InGaAl2N4 [P-42m] by PET-OMAD-S (machine-learned potential) → wavenumber of the lowest-lying optical phonon at the Brillouin zone centre (negative if imaginary) 140.7 cm^-1, linear CTE α_avg (300 K) 3.280 ppm/K, Gruneisen gamma at 300 K 0.705, heat capacity at constant pressure (300 K) 138.16 J/(mol K), standard entropy at 298.15 K 122.88 J/(mol K)